compound, symmetry, method, result
LuLa₃O₆, "P3m1, #156", PBEsol, cell volume (Z = 1) 151.1 Å³
InGaAl2Sb2As2, Cm, PET-OMat-S (machine-learned potential), unit cell volume 452.5 Å³; number of formula units Z 2
rock-salt PbSe, "Fm3̄m, #225", GFN1-xTB (tight binding), cell volume V (8 atoms) 207.8 Å³
2H-InCuO₂, -, PET-OMat-S (machine-learned potential), conventional cell volume 113.9 Å³; number of atoms in the cell 8
ZrTiPTe₂, "R3m, #160", PBE+D3(BJ), "unit cell volume (hexagonal axes, 15 atoms) 332.2 Å³; volume per atom 22.14 Å³"
AlKC, "P4/nmm, #129", r²SCAN, conventional cell volume 140.4 Å³; number of atoms in the cell 6; volume per atom 23.40 Å³
MoCo3Si4, R3, r²SCAN, unit cell volume (hexagonal axes) 282.3 Å³; number of atoms in the cell 24; volume per atom 11.76 Å³
Sn₃CdS₃Se, "R3m, #160", SevenNet-0 (machine-learned potential), "cell volume (hexagonal axes, Z = 3) 608.9 Å³"
CdAg₂GeTe₄, "I4̄, #82", HSE06+D3, volume of the conventional unit cell 490.1 Å³; number of formula units Z 2
rock-salt YSe, -, BLYP, unit-cell volume (8 atoms) 202.6 Å³
CeFePN, P4/nmm, r²SCAN, volume of the unit cell 110.0 Å³; number of atoms in the cell 8
CaCu2P2, I4/mmm, r²SCAN, unit cell volume 155.3 Å³; number of formula units Z 2
Pa₄Li₃KO₁₂, "Im3̄, #204", r²SCAN, unit cell volume 551.6 Å³; number of formula units Z 2; volume per atom 13.79 Å³
Ga4SeTe5, R-3m, rev-vdW-DF2, unit-cell volume (hexagonal axes) 776.1 Å³; number of formula units Z 3
In₂O₃, "R3̄, #148", PBE, cell volume (hexagonal axes) 417.9 Å³; number of atoms in the cell 30
Tl₃SbSe₃, "R3m, #160", optB86b-vdW, "cell volume (hexagonal axes, 21 atoms) 635.5 Å³; volume per atom 30.26 Å³"